DFT results

1. C₁₀H₁₂O₁₄Y₂ (space group P1̄, #2), holes: r2SCAN with spin–orbit coupling (remark: The holes are so heavy that they may hop rather than move in bands, which the calculation assumes) highest power factor over relaxation time (300 K) 4.8 ×10¹⁰ W/(m K² s), highest power factor over relaxation time (600 K) 4.4 ×10¹⁰ W/(m K² s), highest power factor over relaxation time (900 K) 4.0 ×10¹⁰ W/(m K² s)
2. alpha-Na₃AlH₆, electrons in the conduction band: r2SCAN with spin–orbit coupling highest power factor over relaxation time (300 K) 2.7 ×10¹⁰ W/(m K² s), highest power factor over relaxation time (600 K) 11 ×10¹⁰ W/(m K² s), highest power factor over relaxation time (900 K) 27 ×10¹⁰ W/(m K² s)
3. LuMoO4Cl (space group P-1), holes: r2SCAN with spin–orbit coupling highest power factor over relaxation time (300 K) 22 ×10¹⁰ W/(m K² s), highest power factor over relaxation time (600 K) 29 ×10¹⁰ W/(m K² s), highest power factor over relaxation time (900 K) 31 ×10¹⁰ W/(m K² s)
4. RbLiS (space group P4/nmm), electrons: HSE06 with spin–orbit coupling highest power factor over relaxation time (300 K) 2.4 ×10¹⁰ W/(m K² s), highest power factor over relaxation time (600 K) 6.5 ×10¹⁰ W/(m K² s), highest power factor over relaxation time (900 K) 12 ×10¹⁰ W/(m K² s)
5. Ge1 Se2 (space group Fdd2, #43), electrons in the conduction band: r2SCAN with spin–orbit coupling highest power factor over relaxation time (300 K) 8.0 ×10¹⁰ W/(m K² s), highest power factor over relaxation time (600 K) 14 ×10¹⁰ W/(m K² s), highest power factor over relaxation time (900 K) 20 ×10¹⁰ W/(m K² s)
6. PdGeO4 (space group C2/m), holes: HSE06 with spin–orbit coupling highest power factor over relaxation time (300 K) 16 ×10¹⁰ W/(m K² s), highest power factor over relaxation time (600 K) 34 ×10¹⁰ W/(m K² s), highest power factor over relaxation time (900 K) 46 ×10¹⁰ W/(m K² s)
7. Ag2 Be1 Ge1 Se4 (space group I4̄, #82), electrons in the conduction band: HSE06 with spin–orbit coupling highest power factor over relaxation time (300 K) 4.2 ×10¹⁰ W/(m K² s), highest power factor over relaxation time (600 K) 13 ×10¹⁰ W/(m K² s), highest power factor over relaxation time (900 K) 23 ×10¹⁰ W/(m K² s)
8. In1 S3 Sc1 (space group P2₁/m, #11), holes: r2SCAN with spin–orbit coupling highest power factor over relaxation time (300 K) 5.3 ×10¹⁰ W/(m K² s), highest power factor over relaxation time (600 K) 12 ×10¹⁰ W/(m K² s), highest power factor over relaxation time (900 K) 21 ×10¹⁰ W/(m K² s)
9. CaMg3Si4O12 (space group C2), electrons: r2SCAN with spin–orbit coupling highest power factor over relaxation time (300 K) 2.8 ×10¹⁰ W/(m K² s), highest power factor over relaxation time (600 K) 7.8 ×10¹⁰ W/(m K² s), highest power factor over relaxation time (900 K) 14 ×10¹⁰ W/(m K² s)
10. Cu1 S2 Y1 (space group P2₁2₁2₁, #19), electrons in the conduction band: HSE06 with spin–orbit coupling highest power factor over relaxation time (with a coefficient of at least 100 microvolt per K, 300 K) 3.4 ×10¹⁰ W/(m K² s), highest power factor over relaxation time (with a coefficient of at least 100 microvolt per K, 600 K) 23 ×10¹⁰ W/(m K² s)
11. ZnInAlSe4 (space group I-4), holes: r2SCAN with spin–orbit coupling highest power factor over relaxation time (300 K) 14 ×10¹⁰ W/(m K² s), highest power factor over relaxation time (600 K) 35 ×10¹⁰ W/(m K² s), highest power factor over relaxation time (900 K) 48 ×10¹⁰ W/(m K² s)
12. Al1 O3 Si1 (space group P3̄1m, #162), holes: r2SCAN with spin–orbit coupling highest power factor over relaxation time (300 K) 6.7 ×10¹⁰ W/(m K² s), highest power factor over relaxation time (600 K) 26 ×10¹⁰ W/(m K² s), highest power factor over relaxation time (900 K) 46 ×10¹⁰ W/(m K² s)
13. O6 Rh2 U1 (space group P4₂/mnm, #136), holes: HSE06 with spin–orbit coupling highest power factor over relaxation time (300 K) 21 ×10¹⁰ W/(m K² s), highest power factor over relaxation time (600 K) 36 ×10¹⁰ W/(m K² s), highest power factor over relaxation time (900 K) 40 ×10¹⁰ W/(m K² s)
14. GeO2 (space group C2), electrons: HSE06 with spin–orbit coupling highest power factor over relaxation time (300 K) 2.9 ×10¹⁰ W/(m K² s), highest power factor over relaxation time (600 K) 8.0 ×10¹⁰ W/(m K² s), highest power factor over relaxation time (900 K) 14 ×10¹⁰ W/(m K² s)
15. Na(H3PO4)(HSO4) (space group P21), holes: HSE06 with spin–orbit coupling (remark: The holes are so heavy that they may hop rather than move in bands, which the calculation assumes) highest power factor over relaxation time (300 K) 6.1 ×10¹⁰ W/(m K² s), highest power factor over relaxation time (600 K) 5.7 ×10¹⁰ W/(m K² s), highest power factor over relaxation time (900 K) 5.4 ×10¹⁰ W/(m K² s)
16. CuAu-ordered GaAlN₂, holes: r2SCAN with spin–orbit coupling highest power factor over relaxation time (300 K) 24 ×10¹⁰ W/(m K² s), highest power factor over relaxation time (600 K) 69 ×10¹⁰ W/(m K² s), highest power factor over relaxation time (900 K) 110 ×10¹⁰ W/(m K² s)
17. Bi2ZnO4 (space group C2/m), electrons: HSE06 with spin–orbit coupling highest power factor over relaxation time (300 K) 5.3 ×10¹⁰ W/(m K² s), highest power factor over relaxation time (600 K) 15 ×10¹⁰ W/(m K² s), highest power factor over relaxation time (900 K) 27 ×10¹⁰ W/(m K² s)
18. B2 C2 Mg1 (space group Pnnm, #58), electrons in the conduction band: HSE06 with spin–orbit coupling highest power factor over relaxation time (300 K) 20 ×10¹⁰ W/(m K² s), highest power factor over relaxation time (600 K) 74 ×10¹⁰ W/(m K² s), highest power factor over relaxation time (900 K) 130 ×10¹⁰ W/(m K² s)
19. CdSnP₂ chalcopyrite, electrons in the conduction band: HSE06 with spin–orbit coupling highest power factor over relaxation time (300 K) 1.2 ×10¹⁰ W/(m K² s), highest power factor over relaxation time (600 K) 3.3 ×10¹⁰ W/(m K² s), highest power factor over relaxation time (900 K) 12 ×10¹⁰ W/(m K² s)
20. Ga1 In1 Sb2 (space group I4̄2d, #122), electrons in the conduction band: r2SCAN with spin–orbit coupling (remark: The undoped crystal's own electrons and holes change the coefficient by 10 μV/K or more up to 10¹⁸ per cm³ at 600 K and up to 10¹⁹ at 900 K, and the second set's often at heavier doping and lower temperature too. Those values hang on the gap, and on giving electrons and holes the same relaxation time. r2SCAN usually makes a gap too narrow. HSE06 gives these bands a gap of 0.39 eV) highest power factor over relaxation time (300 K) 8.6 ×10¹⁰ W/(m K² s), highest power factor over relaxation time (600 K) 29 ×10¹⁰ W/(m K² s), highest power factor over relaxation time (900 K) 54 ×10¹⁰ W/(m K² s)
21. CdC₂O₄·3H₂O (space group P1̄, #2), holes: r2SCAN with spin–orbit coupling (remark: The holes are so heavy that they may hop rather than move in bands, which the calculation assumes) highest power factor over relaxation time (300 K) 12 ×10¹⁰ W/(m K² s), highest power factor over relaxation time (600 K) 13 ×10¹⁰ W/(m K² s), highest power factor over relaxation time (900 K) 14 ×10¹⁰ W/(m K² s)
22. S2 Se1 Sr3 (space group Immm, #71), holes: HSE06 with spin–orbit coupling highest power factor over relaxation time (300 K) 6.3 ×10¹⁰ W/(m K² s), highest power factor over relaxation time (600 K) 22 ×10¹⁰ W/(m K² s), highest power factor over relaxation time (900 K) 42 ×10¹⁰ W/(m K² s)
23. HgGa4As4S (space group R3m), holes: HSE06 with spin–orbit coupling highest power factor over relaxation time (300 K) 5.0 ×10¹⁰ W/(m K² s)
24. B1 F5 Li2 (space group I4₁/amd, #141), electrons in the conduction band: r2SCAN with spin–orbit coupling highest power factor over relaxation time (300 K) 3.6 ×10¹⁰ W/(m K² s), highest power factor over relaxation time (600 K) 9.9 ×10¹⁰ W/(m K² s), highest power factor over relaxation time (900 K) 18 ×10¹⁰ W/(m K² s)